Q: What does DFT (r2SCAN) give for rubidium sodium magnesium fluoride (RbNaMg₂F₆) in Cmc2₁?
A: The ε(0) is 11.4.

Task: estimate the DFT (PBE) result for yttrium gallium aluminum nitride (YGaAlN₃) in Cm.
Answer: ε(0) 13.6

When ZnS (F-43m) is measured, the static permittivity is 8.32 (sphalerite, single crystal, clamped (constant strain)).
Task: estimate the DFT (PBEsol) result for cubic ZnS.
Answer: ε(0) 9.0

Q: What does r2SCAN+rVV10 give for CsAuP in Cmce?
A: The ε(0) is 9.3.